Simulation summary

Crystal  Space group  Theory  Remark  Pugh's ratio B/G  Longitudinal sound velocity vL [km/s]  Shear-wave speed cs [km/s]  Average sound velocity [km/s]  Debye temperature TD [K]  Theoretical minimum κL [W/m·K]
La3NiAlS7  P63  DFT (r2SCAN)  -  2.09  4.66  2.52  2.81  296  0.67
Cu2InCrO4  P-3m1  r2SCAN+U  -  3.11  6.06  2.88  3.24  417  1.2
K4NaI5  R-3m  r2SCAN+rVV10  -  1.97  2.74  1.51  1.68  145  0.27
Nd3OsO7  Cmcm  DFT (r2SCAN)  -  1.87  5.52  3.08  3.43  424  1.1
Fe(CO3)2  P-3  r2SCAN+U+rVV10  metallic, and in good metals electrons carry most of the heat  1.46  5.07  3.03  3.36  460  1.3
NiNb4C2S4  P2/m  DFT (r2SCAN)  metallic, and in good metals electrons carry most of the heat  1.61  6.44  3.76  4.17  506  1.3
SmNi2B2  C2/c  DFT (r2SCAN)  metallic, and in good metals electrons carry most of the heat  2.46  5.79  2.97  3.33  429  1.2
CaMn2Bi2  P-3m1  r2SCAN+rVV10  -  1.84  3.32  1.86  2.07  204  0.43
Ni5SiB  P4/mmm  DFT (r2SCAN)  metallic, and in good metals electrons carry most of the heat  2.49  6.85  3.50  3.93  544  1.7
SrPrCuSe3  Pnma  r2SCAN+rVV10  -  1.80  3.93  2.22  2.47  249  0.54
C40 TaGe2  P6422  DFT (r2SCAN)  metallic, and in good metals electrons carry most of the heat  1.40  5.32  3.22  3.55  420  1.0
double perovskite LiLa2OsO6  -  DFT (r2SCAN)  -  1.86  4.90  2.74  3.05  392  1.1
HfTa2Si  Cmcm  DFT (r2SCAN)  metallic, and in good metals electrons carry most of the heat  1.99  4.82  2.65  2.95  336  0.82
HfSnF6  P2/c  r2SCAN+rVV10  -  1.87  3.70  2.07  2.30  289  0.78
Sc3Ag2Au  P4/mmm  DFT (r2SCAN)  metallic, and in good metals electrons carry most of the heat  2.60  4.38  2.21  2.48  273  0.67
Sc2VO5  Pna21  r2SCAN+U  -  2.14  8.51  4.57  5.10  682  2.0
Ca2Mg2Zn  Cmc21  DFT (r2SCAN)  metallic, and in good metals electrons carry most of the heat  2.17  4.52  2.41  2.70  268  0.58
Na3PaF8  I4/mmm  DFT (r2SCAN)  -  2.00  4.15  2.28  2.54  319  0.87
MgPt5Zn2  I4/mmm  DFT (r2SCAN)  metallic, and in good metals electrons carry most of the heat  2.88  4.27  2.08  2.34  284  0.78
Na4Mn2O5  Fddd  r2SCAN+U  -  1.53  6.79  4.01  4.44  579  1.6
Zr2RhZn3  R-3m  DFT (r2SCAN)  metallic, and in good metals electrons carry most of the heat  2.25  5.13  2.71  3.03  356  0.91
La2Ga  Pnma  DFT (r2SCAN)  metallic, and in good metals electrons carry most of the heat  2.19  3.20  1.71  1.91  184  0.39
Ti6In2Si  P-62m  DFT (r2SCAN)  metallic, and in good metals electrons carry most of the heat  2.07  5.57  3.02  3.37  382  0.94
Rb2NaNpF6  P-1  DFT (r2SCAN)  -  3.75  3.15  1.40  1.58  178  0.47